Computed values

DFT (r2SCAN) run on IrZn2Si [P63/mmc] finished: ε_2^inter(3 eV) = 11, ε_2^inter(5 eV) = 9.9
hybrid DFT (HSE06) run on NiAl4Ge [P4/mmm] finished: formation energy = -0.27 eV per atom
r2SCAN+rVV10 run on Sr2SnGeTe4 [P2/m] finished: formation energy = -1.01 eV per atom
B1WC run on Ag2SbScSe4 [Ama2] finished: computed smallest direct gap = 1.327 eV
DFT (r2SCAN) run on UNi4In [F-43m] finished: cell volume per atom = 14.3 Å³/atom
r2SCAN+SOC run on Ag3CuIn4Te8 [P-4] (remark: The undoped crystal's own electrons and holes change the coefficient by 10 μV/K or more up to 10¹⁸ per cm³ at 600 K and up to 10¹⁹ at 900 K, and the second set's often at heavier doping and lower temperature too. Those values, of which some even have their sign reversed, hang on the gap, and on giving electrons and holes the same relaxation time. r2SCAN usually makes a gap too narrow. HSE06 gives these bands a gap of 0.77 eV) finished: Seebeck coefficient S_a of the undoped material at 300 K = -456 μV/K, Seebeck coefficient S_a of the undoped material at 600 K = -222 μV/K, Seebeck coefficient S_a of the undoped material at 900 K = -151 μV/K, undoped c-axis Seebeck coefficient at 300 K = -450 μV/K, undoped c-axis Seebeck coefficient at 600 K = -221 μV/K, undoped c-axis Seebeck coefficient at 900 K = -153 μV/K
DFT (r2SCAN) run on Dy(SeO3)Cl [Pnma], at T = 600 K finished: phononic part of the thermal conductivity = 1.2 W m⁻¹ K⁻¹, κ_lat without phonon-isotope scattering = 1.2 W m⁻¹ K⁻¹, κ_lat (grain size 100 nm) = 1.1 W m⁻¹ K⁻¹, lattice thermal diffusivity = 0.56 mm²/s, isochoric volumetric heat capacity = 2.09 MJ/(m³ K), heat-capacity-weighted anharmonic linewidth (% of frequency) = 7.5
DFT (r2SCAN) run on Mn3Pd [P4/mmm] finished: cell volume per atom = 14.8 Å³/atom